First-principles data

formula	symmetry	theory	result
Ba-Mg-Au compound Ba₆MgAu	I4/mmm, #139	r²SCAN	conventional cell volume 805.7 Å³; number of formula units Z 2; volume per atom 50.35 Å³
InSeS	P2₁/c, #14	r2SCAN+rVV10	unit cell volume (12 atoms) 309.8 Å³
AlYPd2	P4/mmm	HSEsol	unit-cell volume 68.90 Å³; number of atoms in the cell 4
Ti3Ni	P4/mmm	r²SCAN	conventional cell volume 60.43 Å³; number of atoms in the cell 4
Y-Mg-Tl-Pb compound Y₂MgTlPb₂	Immm, #71	r²SCAN	unit-cell volume (12 atoms) 327.5 Å³
silver lead copper telluride (AgPbCuTe₃)	P2₁/m, #11	r2SCAN+rVV10	unit cell volume 328.3 Å³; number of formula units Z 2
calcite-type scandium borate	-	r²SCAN	cell volume (hexagonal axes, Z = 6) 300.3 Å³
copper(II) oxide	P4₂/mmc, #131	MACE-MPA-0 (machine-learned potential)	volume of the unit cell (4 atoms) 44.76 Å³
lead zinc telluride (PbZnTe₂)	P3m1, #156	r2SCAN+rVV10	unit cell volume (Z = 2) 274.8 Å³; volume per atom 34.35 Å³
NbTeS₄	P2₁/c, #14	vdW-DF3-opt2	cell volume 554.6 Å³; number of atoms in the cell 24
FeNiPd6	P4/mmm	r²SCAN	unit cell volume (Z = 1) 114.0 Å³; volume per atom 14.25 Å³
potassium thallium lead bromide (KTlPb₂Br₆)	R3, #146	PET-OMAD-S (machine-learned potential)	volume of the unit cell (hexagonal axes) 1117 Å³; number of formula units Z 3; volume per atom 37.24 Å³
aluminium monofluoride	P1, #1	r²SCAN	unit-cell volume (78 atoms) 999.2 Å³
manganese antimonide	P6₃/mmc, #194	revTPSS	cell volume 77.61 Å³; number of atoms in the cell 4; volume per atom 19.40 Å³
rock-salt silver(I) chloride	-	revPBE	volume of the conventional unit cell 187.3 Å³; number of formula units Z 4
Sr-Ag-Sn compound SrAg₂Sn₃	P6/mmm, #191	MACE-MPA-0 (machine-learned potential)	unit-cell volume 162.5 Å³; number of atoms in the cell 6; volume per atom 27.08 Å³
Cu3PTe4	I-42m	r²SCAN	unit cell volume 409.4 Å³; number of atoms in the cell 16
Pt-Zn compound Pt₅Zn	C2/m, #12	r²SCAN	cell volume V 179.6 Å³; number of formula units Z 2
K2FeTeO6	R-3m	r2SCAN+U	volume of the unit cell (hexagonal axes) 802.2 Å³; number of formula units Z 6
W-Ni compound W₇Ni₆	R3̄m, #166	r2SCAN+rVV10	cell volume (hexagonal axes) 509.7 Å³; number of formula units Z 3; volume per atom 13.07 Å³
La5Ru2Te2	Cmce	r2SCAN+rVV10	conventional cell volume 1050 Å³; number of formula units Z 4
germanium	Cmcm, #63	GGA-PBE	unit cell volume 626.4 Å³; number of atoms in the cell 24
Nb3Ru4Sn	R-3m	PET-MAD-S 1.6 (machine-learned potential)	unit-cell volume (hexagonal axes, Z = 3) 383.9 Å³; volume per atom 16.00 Å³
PbSi₄C₅	P3m1, #156	PET-OMat-S (machine-learned potential)	unit-cell volume (Z = 1) 119.4 Å³